Computed values

| compound | symmetry | functional | result |
|---|---|---|---|
| rocksaline WMgN2 | - | HSE | unit cell volume 76.76 Å³; number of formula units Z 2 |
| PuCs2I5Cl | I4mm | r2SCAN+rVV10 | cell volume 784.1 Å³; number of formula units Z 2 |
| AlAsO4 | Cmmm | GGA-PBE | cell volume V 111.8 Å³; number of atoms in the cell 12; volume per atom 9.320 Å³ |
| SiGe7 | Cm | PET-OMAD-S (machine-learned potential) | unit cell volume 357.6 Å³; number of formula units Z 2 |
| CoRbSbCl6 | P312 | r2SCAN+U+rVV10 | volume of the conventional unit cell (Z = 1) 273.2 Å³ |
| NbV5 | P2/m | PET-OMAD-S (machine-learned potential) | unit cell volume (Z = 1) 82.43 Å³ |
| FeNb2 | I4/mcm | GGA-PBEsol | unit cell volume 182.4 Å³; number of atoms in the cell 12 |
| WMnO4 | P2_1/c | r2SCAN+U | unit cell volume (Z = 2) 139.9 Å³ |
| Ca15GeSi16N32 | P1 | r2SCAN+rVV10 | cell volume 782.7 Å³; number of formula units Z 1; volume per atom 12.23 Å³ |
| Fe2CuGeC2O4F12 | P-1 | r2SCAN+rVV10 | volume of the unit cell 568.5 Å³; number of atoms in the cell 44; volume per atom 12.92 Å³ |
| ZnCu2BSe3Cl | Pmn2_1 | HSE | unit cell volume 325.6 Å³; number of formula units Z 2 |
| alpha-Zr | P6_3/mmc | rVV10 | volume of the unit cell 47.44 Å³; number of atoms in the cell 2 |
| AlGaH6 | Imma | r²SCAN | volume of the conventional unit cell 376.4 Å³; number of formula units Z 4 |
| Ca3Sr3As4P2 | P-62m | HISS+SOC | cell volume (12 atoms) 333.3 Å³ |
| ZrCsIBr6 | P-1 | r2SCAN+rVV10 | cell volume (9 atoms) 318.0 Å³ |
| Sc2Ge2Te5 | C2/m | r2SCAN+rVV10 | unit cell volume (Z = 2) 518.0 Å³ |
| Co2Al2Ge | P-3m1 | DFT-LDA | cell volume V (Z = 1) 64.54 Å³ |
| L12 Pt3Pd | - | GGA-PBE | unit-cell volume (4 atoms) 61.88 Å³ |
| Ga3AlInP3As2 | Cm | GFN1-xTB (tight binding) | volume of the conventional unit cell 459.7 Å³; number of formula units Z 2 |
| In3AlNAs3 | P3m1 | GGA-PBEsol | cell volume V (8 atoms) 186.9 Å³ |
| AuSbTe | P-1 | r2SCAN+rVV10 | cell volume V 163.4 Å³; number of formula units Z 2 |
| Sc4Au3In | R-3m | r²SCAN | cell volume (hexagonal axes, Z = 3) 481.9 Å³; volume per atom 20.08 Å³ |
| MoSSe | P-6m2 | PBE+D3(BJ) | unit cell volume 110.7 Å³; number of formula units Z 2 |
| Nb2TiC2 | C2/c | r2SCAN+rVV10 | cell volume 256.0 Å³; number of atoms in the cell 20 |